Q: What does PET-MAD-S 1.6 (machine-learned potential) give for FrNa2P (space group Pmmn)?
A: The unit cell volume (8 atoms) is 257.7 Å³.

Task: estimate the PBEsol result for Au4Ag3 (space group I4/mmm).
Answer: unit cell volume 235.4 Å³ and number of formula units Z 2

Task: estimate the PBE result for InGa3As4 (space group P3m1).
Answer: unit cell volume 403.6 Å³ and number of formula units Z 2

Task: estimate the PET-OMat-S (machine-learned potential) result for MnO (space group F-43m).
Answer: unit cell volume (Z = 4) 114.1 Å³

Task: estimate the r²SCAN result for ZrCr4As2 (space group P42/mnm).
Answer: unit cell volume 220.9 Å³, number of formula units Z 2 and volume per atom 15.78 Å³

Task: estimate the PBEsol result for Fe3TeO6 (space group R3).
Answer: unit cell volume (hexagonal axes) 327.3 Å³ and number of atoms in the cell 30

Q: What does r²SCAN give for NaNbO3 (space group R3c)?
A: The unit cell volume (hexagonal axes) is 359.2 Å³, the number of atoms in the cell is 30 and the volume per atom is 11.97 Å³.

Q: What does r²SCAN give for Li2Ga (space group Cmcm)?
A: The unit cell volume (12 atoms) is 185.0 Å³ and the volume per atom is 15.42 Å³.

Q: What does PBE give for Li2Cu2SnS4 (space group I-42m)?
A: The unit cell volume is 363.1 Å³ and the number of formula units Z is 2.

Task: estimate the PBEsol result for MgHg2ZnSe4 (space group Pmm2).
Answer: unit cell volume 212.3 Å³, number of formula units Z 1 and volume per atom 26.54 Å³

Task: estimate the HSE06 result for CsScO2 (space group R-3m).
Answer: unit cell volume (hexagonal axes) 192.4 Å³, number of formula units Z 3 and volume per atom 16.04 Å³

Q: What does PBEsol give for TlAuO2 (space group R-3m)?
A: The unit cell volume (hexagonal axes) is 194.5 Å³ and the number of formula units Z is 3.

Q: What does PBEsol give for LuSbBi (space group C2)?
A: The unit cell volume (24 atoms) is 648.8 Å³.

Q: What does PBE give for In4Ga3As7 (space group R3m)?
A: The unit cell volume (hexagonal axes) is 1139 Å³ and the number of atoms in the cell is 42.

Q: What does PBEsol give for SrNiSeO6 (space group P312)?
A: The unit cell volume (Z = 1) is 110.5 Å³ and the volume per atom is 12.28 Å³.

Q: What does r²SCAN give for 6H-perovskite Ba3ScIr2O9?
A: The unit cell volume (30 atoms) is 412.8 Å³.